Within DFT (r2SCAN), Zr6MoCo5 [Cmmm] is found to have a (ρλ)_max (worst transport axis) of 14.9 ×10⁻¹⁶ Ω m² and a degree of spin polarization of the current of 2 %.
hexagonal TlPtLa [P-62m, hexagonal] was studied in DFT (r2SCAN), where its (ρλ)_max (worst transport axis) equals 25.8 ×10⁻¹⁶ Ω m².
Within DFT (r2SCAN), tetragonal SnNi2Sc5 [I4/mcm, tetragonal] is found to have a (ρλ)_max (worst transport axis) of 26.8 ×10⁻¹⁶ Ω m² and a degree of spin polarization of the current of 6 %.
Within DFT (r2SCAN), tetragonal Rh4CaSb2 [P42/mnm, tetragonal] is found to have a (ρλ)_max (worst transport axis) of 30.4 ×10⁻¹⁶ Ω m².
Within DFT (r2SCAN), U2PtAl3 [P63/mmc] is found to have a (ρλ)_max (worst transport axis) of 29.4 ×10⁻¹⁶ Ω m² and a degree of spin polarization of the current of -38 %.
Within DFT (r2SCAN), triclinic AgNi2Ca8 [P-1, triclinic] is found to have a (ρλ)_max (worst transport axis) of 27.2 ×10⁻¹⁶ Ω m².
orthorhombic IrFe14Cr [Cmmm, orthorhombic] was studied in DFT (r2SCAN), where its (ρλ)_max (worst transport axis) equals 13.9 ×10⁻¹⁶ Ω m² and its degree of spin polarization of the current equals 42 %.
orthorhombic AlGaTa [Cmcm, orthorhombic] was studied in DFT (r2SCAN), where its (ρλ)_max (worst transport axis) equals 25.4 ×10⁻¹⁶ Ω m².
Within DFT (r2SCAN), tetragonal In2Au9Cu [P4/mmm, tetragonal] is found to have a (ρλ)_max (worst transport axis) of 10.7 ×10⁻¹⁶ Ω m².
CaPt2GeSi [P4/nmm] was studied in DFT (r2SCAN), where its (ρλ)_max (worst transport axis) equals 73.0 ×10⁻¹⁶ Ω m².
tetragonal Fe5CaSr4O15 [P4/m, tetragonal] was studied in r2SCAN+U, where its (ρλ)_max (worst transport axis) equals 33.1 ×10⁻¹⁶ Ω m² and its degree of spin polarization of the current equals 100 %.
Within DFT (r2SCAN), orthorhombic Cu4ZrHf2Si4 [Immm, orthorhombic] is found to have a (ρλ)_max (worst transport axis) of 23.3 ×10⁻¹⁶ Ω m².
tetragonal Sn4GaMg4 [I4/mmm, tetragonal] was studied in DFT (r2SCAN), where its (ρλ)_max (worst transport axis) equals 12.3 ×10⁻¹⁶ Ω m².
orthorhombic Al3RhScY2Si2 [Amm2, orthorhombic] was studied in DFT (r2SCAN), where its (ρλ)_max (worst transport axis) equals 35.8 ×10⁻¹⁶ Ω m².
Within DFT (r2SCAN), monoclinic NiTi3Si3 [C2/m, monoclinic] is found to have a (ρλ)_max (worst transport axis) of 24.9 ×10⁻¹⁶ Ω m².
monoclinic Pd5Zr [C2/m, monoclinic] was studied in DFT (r2SCAN), where its (ρλ)_max (worst transport axis) equals 22.2 ×10⁻¹⁶ Ω m².
Within DFT (r2SCAN), hexagonal PdLi2 [P6/mmm, hexagonal] is found to have a (ρλ)_max (worst transport axis) of 20.3 ×10⁻¹⁶ Ω m².
Within DFT (r2SCAN), MgCuAg [P4/nmm] is found to have a (ρλ)_max (worst transport axis) of 10.7 ×10⁻¹⁶ Ω m².
rhombohedral Al2Au2Mg2Ca [R-3m, rhombohedral] was studied in DFT (r2SCAN), where its (ρλ)_max (worst transport axis) equals 15.4 ×10⁻¹⁶ Ω m².
Within DFT (r2SCAN), orthorhombic AlHfSi [Cmcm, orthorhombic] is found to have a (ρλ)_max (worst transport axis) of 16.1 ×10⁻¹⁶ Ω m².
monoclinic Al5Ca2 [C2/m, monoclinic] was studied in DFT (r2SCAN), where its (ρλ)_max (worst transport axis) equals 30.1 ×10⁻¹⁶ Ω m².
Mn2FeIr [I-4m2] was studied in DFT (r2SCAN), where its (ρλ)_max (worst transport axis) equals 18.8 ×10⁻¹⁶ Ω m² and its degree of spin polarization of the current equals 43 %.
orthorhombic Zn2Pt [Cmcm, orthorhombic] was studied in DFT (r2SCAN), where its (ρλ)_max (worst transport axis) equals 15.4 ×10⁻¹⁶ Ω m².
orthorhombic Al16Pt9La2 [Immm, orthorhombic] was studied in DFT (r2SCAN), where its (ρλ)_max (worst transport axis) equals 62.1 ×10⁻¹⁶ Ω m².